DFT results

HfPdGa (P-62c)
functional: DFT-r2SCAN
resistivity at 300 K (a): 640 μΩ cm
resistivity at 300 K (c): 94 μΩ cm

Pd₄Hf₃Sb₄ (No. 121)
functional: DFT-r2SCAN
energy above hull: 0.0 meV/atom
cohesive energy: 4.90 eV/atom
density: 9.66 g/cm³
formation energy with spin-orbit coupling: -0.750 eV/atom

Sn₄Ir₄MgLi (No. 25), -0.75% equibiaxial strain in (001)
functional: PET-MAD-S 1.6 (machine-learned potential)
volume: 18.4 Å³/atom

Rh₂Si (No. 62), (001) slab
functional: DFT-r2SCAN
work function: 4.65 eV